First-principles data

Compound, Symmetry, Case, Method, Remark, Result
orthorhombic potassium nickel phosphate (KNiPO4), #33, -, r2SCAN+U and HSE06, signs depend on the cell's orientation, piezoelectric matrix element e15 (stress-charge form) -0.05 C m⁻²; piezoelectric matrix element e24 (stress-charge form) -0.03 C m⁻²; piezoelectric matrix element e31 (stress-charge form) -0.06 C m⁻²; piezoelectric matrix element e32 (stress-charge form) -0.14 C m⁻²; piezoelectric matrix element e33 (stress-charge form) 0.33 C m⁻²
hexagonal intermetallic La3Ir2In4, #174, -, r2SCAN meta-GGA, -, cell volume per atom 25.0 Å3/atom
monoclinic lanthanum yttriate (LaYO3), #11, for T = 300 K, r2SCAN meta-GGA, -, phononic part of the thermal conductivity 5.9 W m-1 K-1; lattice contribution to thermal conductivity in the isotopically pure limit 5.9 W m-1 K-1; lattice thermal conductivity including grain-boundary scattering (100 nm grains) 3.5 W m-1 K-1; thermal diffusivity α (lattice only) 3.2 mm²/s; volumetric heat capacity at constant volume 1.84 MJ/(m³ K); heat-capacity-weighted anharmonic phonon linewidth as a percentage of frequency 2.2
monoclinic calcium indium gallium telluride (Ca2In3GaTe8), #6, (010) plane strained biaxially by +1.2%, r2SCAN+D4, -, theoretical smallest valence-to-conduction band gap at the same k-point 1.328 eV
orthorhombic cadmium zinc sulfide (CdZn2S3), #44, -, r2SCAN meta-GGA, -, cell volume per atom 21.3 Å3/atom
trigonal barium strontium niobium oxide (Ba3SrNb2O9), #164, -, r2SCAN meta-GGA, -, hull distance 8 meV per atom; atomisation energy per atom 6.27 eV/atom; crystallographic density D_x 5.86 g cm⁻³
monoclinic barium tin sulfide (Ba2SnS4), #11, -, r2SCAN+rVV10, -, density of states effective mass for electrons 0.58 m_0; N_c at room temperature 1.1e+19 per cm³; gap to the next-higher conduction band 0.43 eV; effective mass (holes) 0.73 m_0; m_h* (DOS) 1.8 m_0; hole effective density of states (Nv) at room temperature 5.8e+19 per cm³
ZnGa2Te3S, P1, -, r2SCAN meta-GGA, -, Kurtz–Perry effective second-harmonic generation coefficient d_KP 64.3 pm/V; d_max for E(2ω) ∥ E(ω) 102 pm/V; Miller's delta 0.165 pm/V
hexagonal intermetallic CaZnGa4, #191, -, r2SCAN meta-GGA, -, crystallographic density D_x 5.58 g cm⁻³; formation energy with respect to competing phases 125 meV per atom; atomisation energy per atom 2.73 eV/atom; N(E_F) 0.36 per eV per atom
BaMgSbH, P4/nmm, -, HSE06 hybrid DFT, -, theoretical energy band gap 1.45 eV
monoclinic lanthanum gallium oxide (La3GaO), #12, -, r2SCAN+rVV10, -, C46 5.9 GPa
NaSrCrO4, P21/m, -, r2SCAN with spin–orbit coupling, -, orbital magnetic moment of chromium with spins along [1 0 0.32] -0.010 Bohr magnetons; orbital moment μ_L of Cr for b-axis magnetisation -0.013 Bohr magnetons
monoclinic vanadium(IV) oxyfluoride (VOF2), #9, -, r2SCAN+U, -, average V Bader charge 2.29 e; average O Bader charge -0.88 e; average F Bader charge -0.71 e
hexagonal intermetallic Y3Rh2IrSn3, #189, -, r2SCAN meta-GGA, -, ρλ along the worst axis 19.6 ×10⁻¹⁶ Ω m²
tetragonal intermetallic ZrPd15Bi4, #123, -, r2SCAN meta-GGA, -, N(E_F) 0.77 per eV per atom
orthorhombic Y4BS3, #65, -, PET-OMat-S (machine-learned potential), -, cell volume per atom 20.9 Å3/atom
orthorhombic PdP2S6, #53, -, DFT (PBEsol), -, ε(0) 10.2
trigonal thallous nitrite (TlNO2), #152, -, r2SCAN meta-GGA, -, band center of the strongest IR absorption 1223 1/cm; integrated IR intensity (strongest peak) 1101 km/mol; summed IR intensity ΣI_IR 1980 km/mol; highest polar LO phonon frequency 1322 1/cm
AlB2-type Ga2Ba, #191, -, DFT (PBEsol), -, density of electronic states g(E) within roughly 0.2 eV on either side of the Fermi level 0.696 states/eV per atom; shear modulus (VRH average) 27.29 GPa; Young's modulus (Voigt–Reuss–Hill average) 67.01 GPa; c11 86.30 GPa; c12 31.57 GPa; c13 17.32 GPa
monoclinic cobalt platinum germanide (CoPtGe), #11, -, r2SCAN meta-GGA, -, shortest Co–Ge distance 2.44 Å; shortest Pt–Ge distance 2.48 Å
tetragonal yttrium hafnium niobium silicide (Y2HfNbSi2), #115, -, PET-OMat-S (machine-learned potential), -, c44 51.84 GPa; ν_H 0.317
monoclinic RuFeLaSrO6, #7, -, r2SCAN+U shifted to the HSE06 gap, -, theoretical offset of the absorption onset above the band gap 0.12 eV; photon energy hν at the 10 per micron onset of direct absorption 1.82 eV; 589 nm absorption coefficient due to k-conserving transitions 51 per μm; limiting efficiency of a 0.5-micrometre-thick solar cell based on the direct absorption spectrum 23.0 %
orthorhombic intermetallic CuIn2, #70, -, r2SCAN meta-GGA, -, average Cu Bader charge -0.33 e; average In Bader charge 0.16 e
tetragonal intermetallic Sc4HfRu, #123, -, HSE06 hybrid DFT, -, c33 108.4 GPa; c44 58.48 GPa; ν_H 0.246; v_L (polycrystal) 5.031 km/s; transverse acoustic velocity v_T in polycrystalline form 2.922 km/s; Debye temperature from elastic constants 344.0 K